With PET-OMat-S (machine-learned potential), we obtain for RuCaC in No. 129 (pressurized to 6 GPa) a volume of 17 Å³ per atom.

With r2SCAN, we obtain for Al$_3$CoY$_2$ in No. 166 a volume of 19 Å³ per atom.

Calculations on ordered CuAsSe$_{0.5}$S$_{0.5}$ in No. 26 (m/n superlattice, m = 1, n = 1) with MACE-MPA-0 (machine-learned potential) yield a volume of 21 Å³ per atom.

Calculations on PuY$_3$Cs$_3$Se$_8$ in No. 166 with r²SCAN+rVV10 yield a volume of 34 Å³ per atom.

With r2SCAN, we obtain for Cd$_2$Ir$_5$SiB$_2$ in No. 127 a volume of 13 Å³ per atom.

Calculations on BiPd$_4$As$_3$ in No. 44 with r²SCAN+rVV10 yield a volume of 18 Å³ per atom.

With r²SCAN+rVV10, we obtain for vanadium(V) chloride (VCl$_5$) in No. 2 a volume of 24 Å³ per atom.

Calculations on Ni$_3$Pt$_3$Co$_2$ in No. 8 with PBEsol yield a volume of 12 Å³ per atom.

With r2SCAN, we obtain for Na2PbUS4 in P2/m a volume of 24 Å³ per atom.

With r²SCANh, we obtain for Zn16Hf7ZrO32 in C2/m a volume of 13 Å³ per atom.

Calculations on Zn$_2$Pd$_4$ZrMg in No. 123 with r2SCAN yield a volume of 16 Å³ per atom.

Calculations on Ag$_3$Mg$_4$ in No. 139 with PBEsol yield a volume of 18 Å³ per atom.